Q: What does r²SCAN with HSE06 band edges give for Mg vacancy in Mg3ZnS4 [P-43m] (in the growth that favours it most) (remark: further charges may be stable)?
A: The E_f(q = +4, EF = E_VBM) is 0.52 eV, the E_f(q = +3, EF = E_VBM) is 0.47 eV, the E_f(q = +2, EF = E_VBM) is 0.60 eV, the E_f(q = 0, EF = E_VBM) is 2.78 eV, the E_f(q = -1, EF = E_VBM) is 3.99 eV and the E_f(q = -2, EF = E_VBM) is 6.26 eV.

Q: What does r²SCAN with HSE06 band edges give for substitutional Mn on the Zn site (Mn_Zn) in rhombohedral BaZn3V2O8(OH)2 [R-3m] (at the chemical potential limit most favorable to the defect) (remark: further charges may be stable; By its imaginary polar vibration the perfect crystal would distort at 0 K, and these numbers are for the undistorted form)?
A: The E_f(q = +2, EF = E_VBM) is -4.40 eV, the E_f(q = +1, EF = E_VBM) is -2.52 eV and the E_f(q = -1, EF = E_VBM) is 4.98 eV.

Task: estimate the r²SCAN with HSE06 band edges result for Sn on In's site in InF3 [R-3c] (in the growth that favours it most) (remark: further charges may be stable).
Answer: E_f(q = +1, EF = E_VBM) -4.90 eV and E_f(q = -1, EF = E_VBM) 6.92 eV

Q: What does r²SCAN with HSE06 band edges give for the O vacancy (V_O) in rhombohedral KZn2(BO3)Cl2 [R32] (at the chemical potential limit most favorable to the defect) (remark: further charges may be stable)?
A: The E_f(q = +2, EF = E_VBM) is -2.47 eV, the E_f(q = +1, EF = E_VBM) is 0.12 eV and the E_f(q = 0, EF = E_VBM) is 1.97 eV.

Task: estimate the r²SCAN+rVV10 with HSE06 band edges result for Sb on Te's site in InSiTe [R-3m] (in the growth that favours it most).
Answer: E_f(q = 0, EF = E_VBM) 1.08 eV and E_f(q = -1, EF = E_VBM) 1.11 eV

Q: What does r²SCAN with HSE06 band edges give for substitutional Mg on the In site (Mg_In) in triclinic copper zinc indium sulfide CuZn3InS5 [P1] (1a site (0.5, 0.06, 0.8), most favorable growth conditions for the defect)?
A: The E_f(q = 0, EF = E_VBM) is 1.00 eV and the E_f(q = -1, EF = E_VBM) is 1.14 eV.

Task: estimate the r²SCAN with HSE06 band edges result for the O vacancy (V_O) in ε-Bi2O3 (4c position, (x, y, z) = (0.25, 0.25, 0.49), growth chemical potentials minimizing the defect's E_form) (remark: further charges may be stable).
Answer: E_f(q = +2, EF = E_VBM) -3.46 eV, E_f(q = 0, EF = E_VBM) 1.52 eV, E_f(q = -1, EF = E_VBM) 4.75 eV and E_f(q = -2, EF = E_VBM) 7.82 eV

Task: estimate the r²SCAN with HSE06 band edges result for a Bi self-interstitial (Bi_i) in monoclinic Bi2Te2O5(TeO3)2 (at the chemical potential limit most favorable to the defect) (remark: further charges may be stable).
Answer: E_f(q = +5, EF = E_VBM) -4.30 eV, E_f(q = +4, EF = E_VBM) -3.45 eV, E_f(q = +3, EF = E_VBM) -2.50 eV, E_f(q = +2, EF = E_VBM) 0.20 eV and E_f(q = 0, EF = E_VBM) 4.30 eV

Q: What does r²SCAN+rVV10 with HSE06 band edges give for N on Te's site in Mg2ZnTe3 [Cc] (site 4a at 0.38 0.24 0.62, in the growth that favours it most) (remark: further charges may be stable)?
A: The E_f(q = 0, EF = E_VBM) is 2.48 eV and the E_f(q = -1, EF = E_VBM) is 2.83 eV.

Task: estimate the r²SCAN+rVV10 with HSE06 band edges result for an interstitial H atom (H_i) in monoclinic barium sulfide BaS2 [C2/c] (at the chemical potential limit most favorable to the defect).
Answer: E_f(q = +1, EF = E_VBM) 0.46 eV, E_f(q = 0, EF = E_VBM) 1.86 eV and E_f(q = -1, EF = E_VBM) 3.31 eV

Q: What does r²SCAN+rVV10 with HSE06 band edges give for an interstitial H atom (H_i) in tetragonal MgCdGe2As4 [I-4] (at the chemical potential limit most favorable to the defect)?
A: The E_f(q = +1, EF = E_VBM) is 0.92 eV and the E_f(q = -1, EF = E_VBM) is 2.69 eV.

Q: What does r²SCAN with HSE06 band edges give for substitutional Co on the Ga site (Co_Ga) in wurtzite GaN [P6_3mc] (at the chemical potential limit most favorable to the defect)?
A: The E_f(q = +2, EF = E_VBM) is 1.44 eV, the E_f(q = +1, EF = E_VBM) is 1.82 eV, the E_f(q = 0, EF = E_VBM) is 2.51 eV and the E_f(q = -1, EF = E_VBM) is 4.31 eV.

Q: What does r²SCAN with HSE06 band edges give for the Sr vacancy (V_Sr) in tetragonal SrSnO3 [I4/mcm] (at the chemical potential limit most favorable to the defect)?
A: The E_f(q = +2, EF = E_VBM) is 3.58 eV, the E_f(q = -1, EF = E_VBM) is 5.01 eV and the E_f(q = -2, EF = E_VBM) is 6.29 eV.

Q: What does r²SCAN with HSE06 band edges give for Al on Zn's site in ZnV2O6 [Pbcn] (in the growth that favours it most) (remark: further charges may be stable)?
A: The E_f(q = +1, EF = E_VBM) is -2.18 eV.

Q: What does r²SCAN with HSE06 band edges give for the Sr vacancy (V_Sr) in monoclinic SrMgB2O5 [P2_1/c] (at the chemical potential limit most favorable to the defect) (remark: further charges may be stable)?
A: The E_f(q = -1, EF = E_VBM) is 5.34 eV and the E_f(q = -2, EF = E_VBM) is 7.76 eV.

Task: estimate the r²SCAN with HSE06 band edges result for substitutional Ce on the U site (Ce_U) in ReO3-type UO3 (atomic chemical potentials pinned by the products of host decomposition) (remark: The perfect crystal gains by a distortion that a defect or a carrier set off in another calculation, so it is probably unstable at 0 K, and these numbers are for the undistorted form).
Answer: E_f(q = -2, EF = E_VBM) 5.17 eV